Compound; Space group; Case; Method; Refractive index n of the film at 193 nm; Extinction coefficient κ of the film at a wavelength of 193 nm
Fe8Co2Si; C2/m, #12; gap: HSE06, wavelength: 193, period: 100, width: 30, height: 150; r²SCAN, with independent particles; 1.37; 1.62